Computed values

| compound | symmetry | case | method | remark | result |
|---|---|---|---|---|---|
| C12H24MgO2 | P-1, #2 | - | r2SCAN+rVV10 | - | rigidity modulus 5.8 GPa; Young's modulus (Y) 15.2 GPa; Poisson's ratio σ 0.30; mass density 1.23 g cm⁻³; hydrostatic bulk modulus 12.7 GPa; universal anisotropy index A^U 1.6 |
| C22H24O16Sm2 | P-1, #2 | - | r2SCAN+rVV10 | - | first-neighbor distance r(H–O) 0.98 Å; first-neighbor distance r(H–C) 1.08 Å; first-neighbor distance r(C–O) 1.25 Å; nearest-neighbour spacing d(C–C) 1.39 Å; first-neighbor distance r(Sm–O) 2.30 Å |
| CuYBaSi3 | Fmmm, #69 | - | r2SCAN | - | interband contribution to ε2 at 3 eV 13; interband contribution to ε2 at 5 eV 8.8 |
| TaZr2C2 | C2/c, #15 | - | r2SCAN | - | lattice parameter a 5.589 Å; lattice parameter b 9.957 Å; lattice parameter c 5.580 Å; mass density 8.702 g cm⁻³; average nearest-neighbor distance 2.210 Å; angle between the a and c axes of the conventional cell 107.8 degrees |
| ReAg3Br6Cl2 | C2/m, #12 | - | r2SCAN+rVV10 | - | magnetic moment at the Re site 1.69 μB; magnetic moment at the Cl site -0.07 μB |
| BiPd3 | I4/mmm, #139 | - | r2SCAN | - | interband contribution to ε2 at 3 eV 11; interband contribution to ε2 at 5 eV 7.4 |
| InTiSe2 | R-3m | - | HSE06 | - | maximum absolute site-projected moment within Ti spheres 0.37 μB |
| MoSrF5 | C2/c, #15 | - | r2SCAN+U | - | computed direct band gap 4.09 eV |
| AlAg14Si | Amm2, #38 | - | r2SCAN | - | principal EFG component Vzz at the Al site 0.82 ×10²¹ V/m²; η of the EFG at Al 0.60; Al quadrupolar coupling constant CQ (absolute value) 2.90 MHz; highest nuclear quadrupole resonance frequency of aluminum 0.820 MHz; principal EFG component Vzz at the Si site 0.65 ×10²¹ V/m²; η of the EFG at Si 0.46 |
| Al2RhLa | Cmcm, #63 | - | r2SCAN | - | intensity reflection coefficient at 450 nm 50 %; intensity reflection coefficient at 550 nm 52 %; intensity reflection coefficient at 633 nm 55 %; intensity reflection coefficient at 650 nm 55 % |
| C7H7ClCoN2O4 | C2/c | - | r2SCAN+rVV10 | without LO-TO splitting | ω_max(Γ) 3273 1/cm |
| amorphous 90HfO2·10ZrO2 | - | - | r2SCAN+rVV10 | a learned potential made the glass | ρ 9.159 g cm⁻³; Young's modulus (Y) 150.887 GPa; average coordination number of the cations 6.445; bond length averaged over all bonds 2.112 Å; formation energy per atom -3.715 eV/atom |
| InGaP2(112) (P-4m2) [zincblende (110)] with a NbN(100) (Fm-3m) overlayer | - | - | r2SCAN+rVV10 | this method failed a lab check: work of separation | interfacial work of separation 1.28 J m⁻² |
| Lu6Se5 | C2/m | -0.8% biaxial strain in the (001) plane | SOGGA | - | density of states within about 0.4 eV of the Fermi energy 0.545 states/eV per atom |
| Ni4CoHf | F-43m, #216 | point defect Cu_{Ni}, site fraction 1/16 | HSE06 | doubtful: it includes the strain energy of another functional's geometry | energy of substitution 0.38 eV |
| Sn6As2TeSe3 | C2/m, #12 | - | r2SCAN+rVV10 | - | volume-normalised absorption cross-section of a small spherical particle in water over 400–700 nm 8.3 μm²/μm³; volume-normalised absorption cross-section of a small spherical particle in water over 700–1350 nm 2.4 μm²/μm³ |
| Ca10N4SeS3 | P1, #1 | - | HSE06 | - | heat of formation -1.37 eV/atom |
| PtBa4 | P2/m, #10 | - | HISS | - | computed VBM–CBM gap 0.00 eV |
| FeSrF5 | C2/c, #15 | - | HSE06 | - | computed direct band gap 4.96 eV |
| SnGeO3 | P2_1/c, #14 | - | r2SCAN+rVV10 | - | valence-band density-of-states effective mass 1.8 m0; hole effective density of states (Nv) at 300 K 6.2e+19 cm^-3; VB1–VB2 splitting 0.25 eV |
| WVP2 | Pmc2_1, #26 | - | PBEsol | - | lowest ω_opt(Γ) (< 0 if imaginary) 152.4 1/cm; electron-phonon coupling constant λ 0.445; electron mean free path at 300 K 3.474 nm |
| Zn5Ba | Cmcm, #63 | - | r2SCAN | - | pressure derivative of the highest mode frequency 7.9 cm-1/GPa; mode Grüneisen parameter of the highest-frequency phonon 1.92; smallest Gruneisen parameter of phonon modes at 50 cm-1 and above 0.6; volumetric elastic modulus 57 GPa |
| IrRh2Zr | P4/mmm, #123 | - | r2SCAN | - | ⟨q_Bader⟩(Zr) 1.79 e; ⟨q_Bader⟩(Rh) -0.48 e; ⟨q_Bader⟩(Ir) -0.84 e |
| ZnGe0.875Si0.125P2 | I-42d, #122 | random alloy | HSE06 | - | computed VBM–CBM gap 1.90 eV |